With r2SCAN meta-GGA, we obtain for Y3BiS6 [P21/m] an Y 4d PDOS per atom integrated over occupied states of 1.7, a Bi 6s PDOS per atom integrated over occupied states of 2.0, an occupied Bi 6s band center relative to the valence band maximum of -9.90 eV, a Bi 6p PDOS per atom integrated over occupied states of 2.1, a S 3p PDOS per atom integrated over occupied states of 4.8 and an occupied S 3p band center relative to the valence band maximum of -1.80 eV.
With r2SCAN+rVV10, we obtain for Ca2GaBiP [P21/m] a Ga 4s PDOS per atom integrated over occupied states of 1.3, an occupied Ga 4s band centre relative to EF of -6.84 eV, a Ga 4p PDOS per atom integrated over occupied states of 2.4, a Bi 6s PDOS per atom integrated over occupied states of 1.7, an occupied Bi 6s band centre relative to EF of -11.03 eV and a Bi 6p PDOS per atom integrated over occupied states of 4.0.
Calculations on Pt9Ga2Sb [P4/mmm, No. 123] with r2SCAN meta-GGA yield a Sb 5s PDOS per atom integrated over occupied states of 1.7, an occupied Sb 5s band centre relative to EF of -10.36 eV, a Sb 5p PDOS per atom integrated over occupied states of 3.0 and an occupied Sb 5p band centre relative to EF of -6.15 eV.
With r2SCAN meta-GGA, we obtain for VRhAs [Pnma, No. 62] a V 3d PDOS per atom integrated over occupied states of 3.9, an occupied V 3d band center relative to the valence band maximum of -1.72 eV, a Rh 4d PDOS per atom integrated over occupied states of 8.3, an occupied Rh 4d band center relative to the valence band maximum of -3.32 eV, an As 4s PDOS per atom integrated over occupied states of 1.5 and an occupied As 4s band center relative to the valence band maximum of -12.73 eV.
With r2SCAN meta-GGA, we obtain for pseudobrookite-type Al2TiO5 an Al 3p PDOS per atom integrated over occupied states of 0.6, an occupied Al 3p band center relative to the valence band maximum of -3.79 eV, a Ti 3d PDOS per atom integrated over occupied states of 1.9, an occupied Ti 3d band center relative to the valence band maximum of -3.27 eV, an O 2p PDOS per atom integrated over occupied states of 5.1 and an occupied O 2p band center relative to the valence band maximum of -2.56 eV.
With r2SCAN+rVV10, we obtain for RbTlMoS4 [Cmcm, No. 63] a S 3p PDOS per atom integrated over occupied states of 4.5 and an occupied S 3p band center relative to the valence band maximum of -2.32 eV.
With r2SCAN meta-GGA, we obtain for EuNi2Ge2 [I4/mmm, No. 139] a Ge 4s PDOS per atom integrated over occupied states of 1.4, an occupied Ge 4s band centre relative to EF of -9.10 eV, a Ge 4p PDOS per atom integrated over occupied states of 3.0 and an occupied Ge 4p band centre relative to EF of -3.25 eV.
With r2SCAN meta-GGA, we obtain for Zr5Si2Bi2 [Cmce, No. 64] a Zr 4d PDOS per atom integrated over occupied states of 3.2, an occupied Zr 4d band centre relative to EF of -2.04 eV, a Si 3p PDOS per atom integrated over occupied states of 2.9, an occupied Si 3p band centre relative to EF of -3.24 eV, a Bi 6s PDOS per atom integrated over occupied states of 1.6 and an occupied Bi 6s band centre relative to EF of -11.54 eV.
Calculations on Ca2PdAl12 [P4/nbm] with r2SCAN meta-GGA yield a Pd 4d PDOS per atom integrated over occupied states of 9.3, an occupied Pd 4d band centre relative to EF of -4.53 eV, an Al 3p PDOS per atom integrated over occupied states of 2.3 and an occupied Al 3p band centre relative to EF of -3.19 eV.
Calculations on C15H19CoO [P-1, No. 2] with r2SCAN+rVV10 yield an O 2p PDOS per atom integrated over occupied states of 4.6 and an occupied O 2p band center relative to the valence band maximum of -3.72 eV.
Calculations on KGdSiS4 [P21, No. 4] with r2SCAN+rVV10 yield a S 3p PDOS per atom integrated over occupied states of 4.7 and an occupied S 3p band center relative to the valence band maximum of -1.82 eV.
Calculations on NiCu3Zn4 [P4/mmm, No. 123] with r2SCAN meta-GGA yield a Ni 3d PDOS per atom integrated over occupied states of 9.0, an occupied Ni 3d band centre relative to EF of -1.89 eV, a Cu 3d PDOS per atom integrated over occupied states of 9.8, an occupied Cu 3d band centre relative to EF of -3.43 eV, a Zn 3d PDOS per atom integrated over occupied states of 10 and an occupied Zn 3d band centre relative to EF of -7.74 eV.